When LaY2ScP4 (#10) is calculated with PET-OMat-S (machine-learned potential), the cell volume is 184.7 Å³ and the number of atoms in the cell is 8.

When CdZn5Se3S3 (#25) is calculated with HSE06, the unit-cell volume is 268.1 Å³ and the number of atoms in the cell is 12.

When PS2 (#12) is calculated with HSE06+D3, the volume of the conventional unit cell (12 atoms) is 257.0 Å³.

When ZnIn2GeN4 (#121) is calculated with MACE-MPA-0+D3(BJ) (machine-learned potential), the conventional cell volume is 215.0 Å³, the number of formula units Z is 2 and the volume per atom is 13.44 Å³.